NdRu2Rh2B4 (space group P-4) by r2SCAN+rVV10 → highest plasma frequency ω_p in any direction 3.62 eV, ω_p,max/ω_p,mid 2.8
Y3Ru2Ge3 (yttrium ruthenium germanide) (space group Cmcm, #63) by r2SCAN+rVV10 → highest plasma frequency ω_p in any direction 2.78 eV, ω_p,max/ω_p,mid 1.5
intermetallic K2PdBi (space group Cmcm, #63) by r2SCAN+rVV10 → highest plasma frequency ω_p in any direction 2.67 eV, ω_p,max/ω_p,mid 1.2